When In4AlPAs4 (R3m) is calculated with PET-OMat-S (machine-learned potential) (remark: without LO-TO splitting), the highest-frequency Γ mode without LO–TO splitting is 342 cm-1.
We ran PBEsol+U on F6MnRb2V (Fm-3m) (remark: without LO-TO splitting) and found that its highest-frequency Γ mode without LO–TO splitting is 497 cm-1.